Computed values

Lu$_2$CCl$_2$ (P-3m1, trigonal) was studied in HSE06, where its unit cell volume (Z = 1) equals 112.9 Å³ and its volume per atom equals 22.58 Å³. Within PET-OMat-S+D3(BJ) (machine-learned potential), MoSSe (Pnnm) is found to have a unit cell volume of 223.0 Å³ and a number of formula units Z of 4. Ru2PtNi9 (P4/mmm) was studied in PET-OMat-S (machine-learned potential), where its conventional cell volume (12 atoms) equals 141.3 Å³ and its volume per atom equals 11.78 Å³. Within r2SCAN, Ga$_3$Al$_2$As$_4$Sb (Imm2, orthorhombic) is found to have a volume of the conventional unit cell (20 atoms) of 480.1 Å³. Within r2SCAN, Li$_5$In$_4$ (P-3m1, trigonal) is found to have a unit-cell volume (Z = 1) of 173.5 Å³. AuCrO$_4$ (P2$_1$/m, monoclinic) was studied in r2SCAN+U, where its unit cell volume equals 174.8 Å³ and its number of atoms in the cell equals 12. BaRh$_2$Sb$_2$ (I4/mmm, tetragonal) was studied in HSE06, where its unit cell volume equals 245.0 Å³, its number of formula units Z equals 2 and its volume per atom equals 24.50 Å³. Within r2SCAN, CaZn4Te5 (I-4m2) is found to have a unit-cell volume (Z = 2) of 625.0 Å³ and a volume per atom of 31.25 Å³. CoNiSi$_2$As$_2$ (R3m, rhombohedral) was studied in LDA, where its cell volume V (hexagonal axes) equals 251.5 Å³ and its number of formula units Z equals 3. Within r2SCAN+U, Fe$_3$V$_3$O$_{10}$ (P1, triclinic) is found to have a volume of the unit cell (Z = 1) of 164.8 Å³. Within r2SCAN, tricobalt carbide (Co$_3$C) (R-3c, rhombohedral) is found to have a unit cell volume (hexagonal axes) of 231.5 Å³ and a number of atoms in the cell of 24. TaGaF$_3$ (Pm-3m, cubic) was studied in SevenNet-l3i5 (machine-learned potential), where its conventional cell volume equals 80.01 Å³ and its number of atoms in the cell equals 5.